Calculated properties

Compound & Symmetry & Theory & Result \\
\hline
GaAsO4 & I41md, #109 & PBE & unit cell volume (24 atoms) 240.5 Å³; volume per atom 10.02 Å³ \\
Cs2LiScCl6 & Fm-3m & PBEsol & unit cell volume 1044 Å³; number of atoms in the cell 40 \\
ScZrAl4 & F-43m, #216 & r2SCAN-L & unit cell volume 419.4 Å³; number of formula units Z 4 \\
ordered Si0.5Sn0.5 & Pmma, #51 & LDA & unit cell volume (4 atoms) 104.6 Å³; volume per atom 26.16 Å³ \\